1. CdHgMg2Te6Zn2 (space group P2, #3): DFT-PBEsol cell volume V (Z = 1) 339.3 Å³
2. orthorhombic dicadmium stannate: r2SCAN+rVV10 cell volume V 175.7 Å³, number of formula units Z 2, volume per atom 12.55 Å³
3. CaK3Mn4O16SrY3 (space group P21, #4): DFT (r2SCAN) cell volume V 696.1 Å³, number of formula units Z 2
4. Pt6GaAl (space group Fm-3m): DFT (r2SCAN) cell volume V 474.2 Å³, number of formula units Z 4
5. P2S6Sn (space group R3, #146): hybrid DFT (HSE06) cell volume V (hexagonal axes, Z = 3) 702.0 Å³
6. BCoV (space group P-62m, #189): DFT (r2SCAN) cell volume V 84.96 Å³, number of atoms in the cell 9, volume per atom 9.440 Å³
7. KTA (KTA): r2SCAN0 cell volume V (64 atoms) 915.2 Å³
8. Ge2Sn3 (space group Cm, #8): DFT (r2SCAN) cell volume V (20 atoms) 603.2 Å³